First-principles data

Task: estimate the DFT-r2SCAN result for Pt₂NiAl [Fm3̄m].
Answer: permittivity at 633 nm (ε1) 1.6 and permittivity at 633 nm (ε2) 11

Q: What does r2SCAN+rVV10 give for La₅SbSe₄ [Immm]?
A: The plasma frequency is 4.29 eV, the rms Fermi velocity is 6.18 ×10⁵ m/s, the resistivity times mean free path is 17.1 ×10⁻¹⁶ Ω m², the lowest plasma frequency is 3.70 eV, the highest plasma frequency is 4.82 eV and the resistivity times mean free path along best axis is 14.2 ×10⁻¹⁶ Ω m².